CuAg$_{7}$ (I4/mmm) / GFN1-xTB (tight binding) / minimum optical phonon frequency ω$_{min}$ at the Γ point (imaginary modes negative): 66.07 cm⁻¹